{"formula": "Na2ScSbSe4", "sg": "P2/m, No. 10", "xc": "DFT (PBEsol)", "Debye temperature from elastic constants [K]": 273.6}
{"formula": "ordered MgSn0.5Si0.5N2", "sg": "Cm, No. 8", "case": "m/n superlattice, m = 1, n = 1", "xc": "PET-OMAD-S+D3(BJ) (machine-learned potential)", "Debye temperature from elastic constants [K]": 584.4}
{"formula": "CaS2", "sg": "I4/mcm", "xc": "DFT-LDA", "Debye temperature from elastic constants [K]": 470.2}
{"formula": "Zr4PbSiN2", "sg": "P2/m, No. 10", "case": "keeping the Ti4PbSiN2 lattice", "xc": "DFT (PBEsol)", "Debye temperature from elastic constants [K]": 380.6}
{"formula": "Sc3Pt2Al", "sg": "Immm", "xc": "DFT (PBEsol)", "Debye temperature from elastic constants [K]": 270.0}
{"formula": "Ga5AlP2Sb4", "sg": "C2, No. 5", "xc": "PET-MAD-S 1.6 (machine-learned potential)", "Debye temperature from elastic constants [K]": 299.1}
{"formula": "lithium iron titanium oxide (LiFeTi2O6)", "sg": "R3, No. 146", "xc": "DFT (PBEsol)", "remark": "not the ground state", "Debye temperature from elastic constants [K]": 636.7}
{"formula": "potassium hafnium tungsten oxide (K2HfWO6)", "sg": "Fm-3m, No. 225", "xc": "HSE06 hybrid DFT", "Debye temperature from elastic constants [K]": 590.2}
{"formula": "Ra4SbP3H4", "sg": "R3m, No. 160", "xc": "DFT (PBEsol)", "Debye temperature from elastic constants [K]": 181.4}
{"formula": "zinc tantalum oxide (ZnTa2O6)", "sg": "C2/m, No. 12", "xc": "PET-OMat-S (machine-learned potential)", "Debye temperature from elastic constants [K]": 307.2}
{"formula": "Ga2TaPO8", "sg": "Cmmm", "case": "at 6 GPa", "xc": "DFT (PBEsol)", "Debye temperature from elastic constants [K]": 647.4}
{"formula": "Ga4In3N7", "sg": "R3m", "xc": "HSE06 hybrid DFT", "Debye temperature from elastic constants [K]": 493.9}
{"formula": "B2CS", "sg": "I-42d", "xc": "DFT (PBEsol)", "Debye temperature from elastic constants [K]": 1323}
{"formula": "ZnCd4Se5", "sg": "I-4", "xc": "DFT (PBEsol)", "Debye temperature from elastic constants [K]": 197.4}